{"compound": "scandium oxysulfide", "space_group": "P63/mmc", "method": "r²SCAN", "CV per unit volume at 298 K (r²SCAN, harmonic) [MJ/(m³·K)]": 2.44}